compound & space group & theory & remark & result \\
\hline
HfSrF₆ & Fm3̄m, no. 225 & SCAN+rVV10 & - & volume of the unit cell (Z = 4) 675.6 Å³ \\
ScTaO3S & P-1 & r²SCAN+rVV10 & - & cell volume 667.7 Å³; number of atoms in the cell 48; volume per atom 13.91 Å³ \\
In3GaO6 & R3 & SevenNet-l3i5+D3(BJ) (machine-learned potential) & - & cell volume V (hexagonal axes) 365.5 Å³; number of formula units Z 3; volume per atom 12.18 Å³ \\
K2AlH5 & P4/mmm & PBEsol & - & conventional cell volume 120.3 Å³; number of formula units Z 1 \\
TiMn₂S₄ & Cm, no. 8 & PBEsol & - & unit cell volume 196.9 Å³; number of formula units Z 2 \\
VTiO₄ & P2₁/m, no. 11 & MACE-MPA-0+D3(BJ) (machine-learned potential) & - & unit cell volume 196.4 Å³; number of formula units Z 2; volume per atom 16.37 Å³ \\
Fe₅Ni & P2/m, no. 10 & PBEsol & doubtful & cell volume V (6 atoms) 61.89 Å³ \\
YBiF₆ & Fm3̄m, no. 225 & r²SCAN+D3(BJ)-ATM & - & volume of the unit cell 698.0 Å³; number of formula units Z 4 \\
Cd₂HgPd & Fm3̄m, no. 225 & r2SCAN & - & unit cell volume (16 atoms) 302.9 Å³ \\
MoLiOCl₂F₃ & C2/m, no. 12 & rev-vdW-DF2 & - & unit-cell volume (Z = 4) 627.8 Å³; volume per atom 19.62 Å³ \\
Cd₂Ag₃Ba & P6/mmm, no. 191 & r2SCAN & - & unit cell volume (Z = 1) 145.0 Å³ \\
LuNi5 & P6/mmm & r2SCAN & - & conventional cell volume (6 atoms) 77.70 Å³; volume per atom 12.95 Å³ \\
Pt₃La₄Te & Cmcm, no. 63 & r2SCAN & - & volume of the unit cell 884.5 Å³; number of formula units Z 4 \\
CoFeY & Imma, no. 74 & r2SCAN & - & volume of the unit cell (12 atoms) 193.4 Å³ \\
PbZr₂Ba₃O₉ & P3̄m1, no. 164 & r2SCAN & - & conventional cell volume (15 atoms) 226.9 Å³; volume per atom 15.13 Å³ \\
GaAuLi₂ & F4̄3m, no. 216 & LDA & - & cell volume 225.5 Å³; number of formula units Z 4 \\